Computed values

mBEEF predicts that AgPt2Ga in I4/mmm has an E_f of -0.34 eV/atom.

rev-vdW-DF2 gives Ba2SrTe3 in P-3m1 an E_f of -1.82 eV/atom.

r²SCAN+rVV10 gives ClIZn in Cmmm an E_f of -1.03 eV/atom.

PET-MAD-S 1.6 (machine-learned potential) gives BeMg3SeTe3 in P3m1 an E_f of -0.97 eV/atom.

AM05 gives BaPdAs in P-6m2 an E_f of -0.90 eV/atom.

DFT-LDA predicts that C3Ge2HfSi4 in Imm2 has an E_f of 0.10 eV/atom.

r²SCAN+rVV10 gives B2TiV in Amm2 (1/1 superlattice) (remark: doubtful: it includes the strain energy of another functional's geometry) an E_f of -0.90 eV/atom.

r²SCAN0 gives RhSn2 in I4/mcm an E_f of -0.50 eV/atom.

r2SCAN meta-GGA predicts that ordered Mg0.8Cd0.2S in Cmc21 has an E_f of -1.49 eV/atom.

r2SCAN meta-GGA gives BaGe2PtZn in I-4m2 an E_f of -0.59 eV/atom.

r²SCAN+rVV10 predicts that BaCuScTe3 in P21/m has an E_f of -1.35 eV/atom.

r2SCAN meta-GGA predicts that GeSnZr in P4/nmm has an E_f of -0.39 eV/atom.

PET-OMat (a learned potential that was trained on PBE), at its own relaxed structure and not DFT's predicts that rock-salt FLi has an E_f of -2.96 eV/atom. In experiments on it, the formation enthalpy is -617 kJ/mol, or -3.2 eV/atom (298 K).

r2SCAN meta-GGA predicts that Mg2NNbO5Ti in Pbca has an E_f of -2.77 eV/atom.

r2SCAN meta-GGA predicts that CoFeHf in Imma has an E_f of -0.27 eV/atom.

AM05 predicts that Al5Cu4Ru in P4/mmm has an E_f of -0.32 eV/atom.